{"compound": "LuAlO3 (lutetium orthoaluminate)", "space_group": "R-3c", "method": "DFT (r2SCAN)", "size of the Al NMR quadrupolar coupling CQ [MHz]": 1.46, "highest Al NQR frequency [MHz]": 0.439, "electric field gradient Vzz at O [×10²¹ V/m²]": 2.41, "electric field gradient asymmetry η at the oxygen nucleus": 0.74, "size of the O NMR quadrupolar coupling CQ [MHz]": 1.49, "highest O NQR frequency [MHz]": 0.413}
{"compound": "Gd2Cu(SeO3)4", "space_group": "P2_1/c", "method": "r²SCAN+U", "size of the Cu NMR quadrupolar coupling CQ [MHz]": 42.8, "highest Cu NQR frequency [MHz]": 21.5}
{"compound": "Sr3La2Pt4Zn2", "space_group": "P-3m1", "method": "r²SCAN+rVV10", "size of the Zn NMR quadrupolar coupling CQ [MHz]": 27.7, "highest Zn NQR frequency [MHz]": 8.30}
{"compound": "Y3MgIn2", "space_group": "Cmmm", "method": "DFT (r2SCAN)", "size of the In NMR quadrupolar coupling CQ [MHz]": 51.6, "highest In NQR frequency [MHz]": 8.55}
{"compound": "ScCu2Au", "space_group": "I4/mmm", "method": "DFT (r2SCAN)", "size of the Cu NMR quadrupolar coupling CQ [MHz]": 10.6, "highest Cu NQR frequency [MHz]": 5.30}
{"compound": "C15H9BrMnN3O3", "space_group": "P-1", "method": "r²SCAN+rVV10", "size of the Br NMR quadrupolar coupling CQ [MHz]": 197, "highest Br NQR frequency [MHz]": 98.7}
{"compound": "Rb2LiCuCl4", "space_group": "Fddd", "method": "r²SCAN+rVV10", "size of the Li NMR quadrupolar coupling CQ [MHz]": 0.0086, "highest Li NQR frequency [MHz]": 0.0043, "electric field gradient Vzz at Cu [×10²¹ V/m²]": -1.05, "electric field gradient asymmetry η at the copper nucleus": 0.21, "size of the Cu NMR quadrupolar coupling CQ [MHz]": 5.58, "highest Cu NQR frequency [MHz]": 2.81}
{"compound": "Ba2CoTaO6", "space_group": "Immm", "method": "r²SCAN+U", "size of the Co NMR quadrupolar coupling CQ [MHz]": 199, "highest Co NQR frequency [MHz]": 42.3, "electric field gradient Vzz at Ta [×10²¹ V/m²]": -5.78, "electric field gradient asymmetry η at the tantalum nucleus": 0.15, "size of the Ta NMR quadrupolar coupling CQ [MHz]": 443, "highest Ta NQR frequency [MHz]": 94.8}
{"compound": "MnPd2Cu", "space_group": "P4/mmm", "method": "DFT (r2SCAN)", "size of the Pd NMR quadrupolar coupling CQ [MHz]": 71.8, "highest Pd NQR frequency [MHz]": 19.6, "electric field gradient Vzz at Cu [×10²¹ V/m²]": -1.62, "electric field gradient asymmetry η at the copper nucleus": 0.00, "size of the Cu NMR quadrupolar coupling CQ [MHz]": 8.62, "highest Cu NQR frequency [MHz]": 4.31}
{"compound": "C12H8Cl2N2", "space_group": "P2_1/c", "method": "r²SCAN+rVV10", "size of the Cl NMR quadrupolar coupling CQ [MHz]": 68.4, "highest Cl NQR frequency [MHz]": 34.3}
{"compound": "CaPtIrO6", "space_group": "P-31c", "method": "DFT (r2SCAN)", "size of the O NMR quadrupolar coupling CQ [MHz]": 5.18, "highest O NQR frequency [MHz]": 1.40}
{"compound": "C10H8Cl2MnN2", "space_group": "Pban", "method": "r²SCAN+rVV10", "size of the Mn NMR quadrupolar coupling CQ [MHz]": 32.1, "highest Mn NQR frequency [MHz]": 9.60, "electric field gradient Vzz at Cl [×10²¹ V/m²]": -5.42, "electric field gradient asymmetry η at the chlorine nucleus": 0.11, "size of the Cl NMR quadrupolar coupling CQ [MHz]": 10.7, "highest Cl NQR frequency [MHz]": 5.37}
{"compound": "Sr8BiSb3I4", "space_group": "R-3m", "method": "r²SCAN+rVV10", "size of the Sb NMR quadrupolar coupling CQ [MHz]": 79.7, "highest Sb NQR frequency [MHz]": 23.9}
{"compound": "KNa2InF6", "space_group": "R3", "method": "DFT (r2SCAN)", "size of the In NMR quadrupolar coupling CQ [MHz]": 9.11, "highest In NQR frequency [MHz]": 1.52}
{"compound": "BaSrMgPd", "space_group": "R3m", "method": "r²SCAN+rVV10", "size of the Sr NMR quadrupolar coupling CQ [MHz]": 3.77, "highest Sr NQR frequency [MHz]": 0.629, "electric field gradient Vzz at Mg [×10²¹ V/m²]": 1.94, "electric field gradient asymmetry η at the magnesium nucleus": 0.00, "size of the Mg NMR quadrupolar coupling CQ [MHz]": 9.35, "highest Mg NQR frequency [MHz]": 2.80}
{"compound": "Sc2ZrNiAg2Al3", "space_group": "Amm2", "method": "DFT (r2SCAN)", "size of the Zr NMR quadrupolar coupling CQ [MHz]": 5.50, "highest Zr NQR frequency [MHz]": 1.64, "electric field gradient Vzz at Ni [×10²¹ V/m²]": -2.31, "electric field gradient asymmetry η at the nickel nucleus": 0.26, "size of the Ni NMR quadrupolar coupling CQ [MHz]": 9.06, "highest Ni NQR frequency [MHz]": 4.58}
{"compound": "Y4GeAsTe2", "space_group": "P2/m", "method": "r²SCAN+rVV10", "size of the As NMR quadrupolar coupling CQ [MHz]": 7.61, "highest As NQR frequency [MHz]": 4.29}
{"compound": "ZnTiNb2O8", "space_group": "P2", "method": "DFT (r2SCAN)", "size of the Ti NMR quadrupolar coupling CQ [MHz]": 21.4, "highest Ti NQR frequency [MHz]": 4.41}
{"compound": "SrCu3Au2", "space_group": "P6/mmm", "method": "DFT (r2SCAN)", "size of the Cu NMR quadrupolar coupling CQ [MHz]": 28.9, "highest Cu NQR frequency [MHz]": 14.7}
{"compound": "ZnBeS2", "space_group": "Pmc2_1", "method": "DFT (r2SCAN)", "size of the Be NMR quadrupolar coupling CQ [MHz]": 0.085, "highest Be NQR frequency [MHz]": 0.048}
{"compound": "Y2Rh5SnB2", "space_group": "P4/mbm", "method": "DFT (r2SCAN)", "size of the B NMR quadrupolar coupling CQ [MHz]": 0.451, "highest B NQR frequency [MHz]": 0.235}
{"compound": "VNiGa", "space_group": "P-62m", "method": "DFT (r2SCAN)", "size of the Ga NMR quadrupolar coupling CQ [MHz]": 24.4, "highest Ga NQR frequency [MHz]": 12.2}
{"compound": "SrLaAgAu", "space_group": "Amm2", "method": "DFT (r2SCAN)", "size of the La NMR quadrupolar coupling CQ [MHz]": 25.8, "highest La NQR frequency [MHz]": 5.44, "electric field gradient Vzz at Ag [×10²¹ V/m²]": 5.18}
{"compound": "Cs2K2Au2O", "space_group": "C2/m", "method": "DFT (r2SCAN)", "size of the K NMR quadrupolar coupling CQ [MHz]": 7.84, "highest K NQR frequency [MHz]": 3.92, "electric field gradient Vzz at O [×10²¹ V/m²]": -0.162, "size of the O NMR quadrupolar coupling CQ [MHz]": 0.100, "highest O NQR frequency [MHz]": 0.030}
{"compound": "La2CoGa", "space_group": "Cmcm", "method": "DFT (r2SCAN)", "size of the Ga NMR quadrupolar coupling CQ [MHz]": 24.8, "highest Ga NQR frequency [MHz]": 13.7}
{"compound": "RbLiSiF6", "space_group": "P312", "method": "DFT (r2SCAN)", "size of the Li NMR quadrupolar coupling CQ [MHz]": 0.043, "highest Li NQR frequency [MHz]": 0.022, "electric field gradient Vzz at Si [×10²¹ V/m²]": 0.045, "electric field gradient asymmetry η at the silicon nucleus": 0.00, "electric field gradient Vzz at F [×10²¹ V/m²]": 11.4, "electric field gradient asymmetry η at the fluorine nucleus": 0.12}
{"compound": "Zr(SO4)2·4H2O", "space_group": "Fddd", "method": "r²SCAN+rVV10", "size of the S NMR quadrupolar coupling CQ [MHz]": 2.68, "highest S NQR frequency [MHz]": 1.37}
{"compound": "Lu2Pd2Pb", "space_group": "P4/mbm", "method": "DFT (r2SCAN)", "size of the Pd NMR quadrupolar coupling CQ [MHz]": 164, "highest Pd NQR frequency [MHz]": 46.7, "electric field gradient Vzz at Pb [×10²¹ V/m²]": 20.1, "electric field gradient asymmetry η at the lead nucleus": 0.00}
{"compound": "HgCd(SCN)4", "space_group": "I-4", "method": "DFT (r2SCAN)", "size of the N NMR quadrupolar coupling CQ [MHz]": 1.48, "highest N NQR frequency [MHz]": 1.34, "electric field gradient Vzz at S [×10²¹ V/m²]": 19.7, "electric field gradient asymmetry η at the sulfur nucleus": 0.71, "size of the S NMR quadrupolar coupling CQ [MHz]": 33.0, "highest S NQR frequency [MHz]": 17.9}
{"compound": "ScVO4", "space_group": "C2/m", "method": "DFT (r2SCAN)", "size of the V NMR quadrupolar coupling CQ [MHz]": 5.12, "highest V NQR frequency [MHz]": 1.05}
{"compound": "Hf2TiIrAu2Al3", "space_group": "Amm2", "method": "DFT (r2SCAN)", "size of the Ti NMR quadrupolar coupling CQ [MHz]": 12.3, "highest Ti NQR frequency [MHz]": 2.55}
{"compound": "SrCuAl", "space_group": "C2/m", "method": "DFT (r2SCAN)", "size of the Cu NMR quadrupolar coupling CQ [MHz]": 31.4, "highest Cu NQR frequency [MHz]": 17.0, "electric field gradient Vzz at Al [×10²¹ V/m²]": -2.65, "electric field gradient asymmetry η at the aluminum nucleus": 0.88, "size of the Al NMR quadrupolar coupling CQ [MHz]": 9.40, "highest Al NQR frequency [MHz]": 2.54}